Calculated properties

Calculations on the (0001) surface of TlAs3O8 (P-3) with r²SCAN yield a surface ionization energy of 6.2 eV.
Calculations on a (100) slab of merwinite (Ca$_3$MgSi$_2$O$_8$) (terminated by O (out of CaO$_2$), with CaO (out of CaO$_2$) and Si beneath, from the bulk band edges) with HSE yield a surface ionization energy of 8.4 eV.
Calculations on BaCaZnBi$_2$(100) surface (Cmc2$_1$) (4.8 Å film) with DFT-LDA yield a surface ionization energy of 3.1 eV.
With r2SCAN+rVV10, we obtain for CsI$_4$(102) surface (P2$_1$/c) a surface ionization energy of 5.8 eV.
Calculations on TiTa$_2$O$_4$N$_2$(121) surface (P$\bar{1}$) with r²SCAN yield a surface ionization energy of 6.7 eV.
Calculations on the (110) surface of KF·2H2O (Pmc21) (ending in H over 2 O, from the bulk band edges) with r2SCAN+rVV10 yield a surface ionization energy of 6.6 eV.
Calculations on MgCd$_2$STe$_2$(010) surface (Cm) (11.0 Å film) with GGA-PBEsol yield a surface ionization energy of 5.7 eV.
With HSE, we obtain for ordered Sr$_{0.5}$Ca$_{0.5}$Se$_{0.5}$S$_{0.5}$(10$\bar{1}$4) surface (R3m) (SrCaSeS-terminated, with SrCaSeS beneath, from the bulk band edges) a surface ionization energy of 5.1 eV.
With HSE, we obtain for the (001) surface of C20H26CoF8N4O10 (P-1) (ending in half a plane of H over 2 H (out of FH2), CH (out of CFH) and H, from the bulk band edges) a surface ionization energy of 6.1 eV.
With r2SCAN+rVV10, we obtain for Sn$_2$P$_2$Se$_6$(011) surface (P2$_1$/c) (Se-terminated, with Sn beneath, from the bulk band edges) a surface ionization energy of 5.5 eV.
Calculations on the (110) surface of Ag2Al2TeSe3 (C2) (ending in Ag over Se, from the bulk band edges) with HSE yield a surface ionization energy of 6.1 eV.
With HSE, we obtain for Mg$_3$ReH$_7$(21$\bar{3}$0) surface (P6$_3$/mmc) (terminated by half a layer of H, with 2 H (out of Mg$_2$H$_3$), Mg$_2$H (out of Mg$_2$H$_3$), half a layer of H and Mg$_2$Re$_2$ beneath, from the bulk band edges) a surface ionization energy of 5.3 eV.